* ZnAs (Pbca, orthorhombic): r2SCAN-L calculated E_g^dir 0.88 eV
* CoNiAs2 (P-3m1): r2SCAN meta-GGA unscreened Drude plasma energy 5.09 eV, energy of the lowest plasmon mode 8.05 eV, negative of the ratio of the real to the imaginary part of the permittivity at 633 nm 0.41, solar-weighted absorptance of an optically thick sample 39 %, luminous transmittance T_lum for a 10 nm thin film 33 %, average interband ε₂ between 800 and 2500 nm 37
* SrTeS2 (C2/c, monoclinic): r2SCAN with spin–orbit coupling (remark: The undoped crystal's own electrons and holes change the coefficient by 10 μV/K or more up to 10¹⁹ per cm³ at 900 K, and the second set's often at heavier doping and lower temperature too. Those values, of which some even have their sign reversed, hang on the gap, and on giving electrons and holes the same relaxation time. r2SCAN usually makes a gap too narrow. HSE06 gives these bands a gap of 1.45 eV) S (undoped, τ ∝ 1/DOS, 600 K) -762 uV/K, S (undoped, τ ∝ 1/DOS, 900 K) -512 uV/K
* Al2CrCl8 (Pca2_1, orthorhombic): r2SCAN+U+rVV10 bulk modulus K 12 GPa
* YAlO3 (Pnma), Zr on Y's site: r2SCAN with HSE06 band edges ZPL (h⁺ capture at q = 0) 5.53 eV, relaxation energy for hole capture in charge state 0 1.11 eV, avg. phonon energy (h⁺ capture at q = 0) 69 meV, HR factor S, lower limit (h⁺ capture, charge state 0) 16.0, classical barrier ΔE_b for non-radiative hole capture in the 0 charge state 4.42 eV, peak emission energy E_em for hole capture at charge 0 (if radiative) 4.43 eV
* CuNbF8 (P2_1/c, monoclinic): r2SCAN+rVV10 ρ_calc 3.82 g cm⁻³, ΔE vs. competing phases 26 meV/atom, cohesive energy (E_coh) 4.47 eV per atom
* Mg6CdZnO8 (P4/mmm): r2SCAN shifted to the HSE06 gap direct absorption edge (α = 1 μm⁻¹) 5.03 eV, calculated absorption onset relative to the band gap 2.07 eV, direct absorption edge (α = 10 μm⁻¹) 5.63 eV, α_dir(589 nm) 0.00 per μm, η_max of an ideal 0.5 μm thick solar cell (direct transitions only) 0.0 %
* C12H12Br4CuN2 (P-1, triclinic): HSE06+D3(BJ) (remark: doubtful: a missing or small moment may come from starting with too little spin, or none) calculated band-gap energy 0.00 eV
* Ba2Pt4Bi3Sb (P-4m2, tetragonal): r2SCAN+rVV10 ε_1 at 633 nm -3.3, imaginary part of the dielectric function at 633 nm 14
* Ca2Pd5Au12 (R-3m, rhombohedral): r2SCAN meta-GGA absorption cross section per particle volume (C_abs/V) for a small sphere immersed in water, 400 to 700 nm 19 μm²/μm³, absorption cross section per particle volume (C_abs/V) for a small sphere immersed in water, 700 to 1350 nm 5.9 μm²/μm³
* molybdenum-tantalum-silicon glass (68 at.% Mo, 26 at.% Ta and 6 at.% Si): r2SCAN meta-GGA (remark: a learned potential made the glass; some cells are partly ordered) density d 11.5 g cm⁻³
* Mg2Au3 (I4/mmm, tetragonal): r2SCAN meta-GGA cell volume per atom 17.5 Å^3/atom
* BaBe2(BO3)2 (Fddd, orthorhombic): r2SCAN meta-GGA E_hull 0.0 meV/atom, cohesive energy (E_coh) 6.50 eV per atom, ρ_calc 3.78 g cm⁻³
* cubic Dy2O3, calcium replacing dysprosium (Ca_{Dy}), position 8a, x/a = 0, y/b = 0, z/c = 0: r2SCAN with HSE06 band edges (remark: further charges may be stable) emission bandwidth at 300 K for electron capture by a center of charge 0 0.60 eV
* PbHfO3 (Ima2, orthorhombic), under +1.5% shear between [001] and [010]: PET-MAD-S 1.6 (machine-learned potential) energy difference ΔE with respect to the unstrained lattice 0.510 meV/atom, shear component of the stress tensor 0.741 GPa
* Na2InGaS4 (I-4): HSEsol m_h* (harmonic average over directions) 0.670 m_e